DFT results

When the oxygen vacancy paired with a nitrogen-for-oxygen substitution (V(O)–N(O)) in c-In₂O₃ is calculated with HSE06 hybrid DFT, the metastable transition level above valence band (+3/+2) is 0.96 eV, the metastable transition level below conduction band (+3/+2) is 1.65 eV, the metastable transition level above valence band (+2/+1) is 0.93 eV and the metastable transition level below conduction band (+2/+1) is 1.67 eV. When Sc8N5 (R-3m) is calculated with r2SCAN meta-GGA, the electron phonon coupling lambda is 0.32, the three lowest branches share of lambda is 14 %, the superconducting temperature is 0.00 K, the superconducting temperature anisotropic is 0.15 K, the Sommerfeld coefficient with phonon enhancement is 20 mJ/(K² mol of formula units) and the states of both spins at Fermi level is 0.49 per eV per atom.